trigonal Sr2(OH)2ICl (P3m1) | DFT (r2SCAN) | VB1–VB2 splitting: 0.00 eV
monoclinic FeRh2Ir (Cm) | DFT (r2SCAN) | minimum iron–rhodium bond distance d_min: 2.63 Å | minimum iron–iridium bond distance d_min: 2.65 Å | minimum rhodium–iridium bond distance d_min: 2.66 Å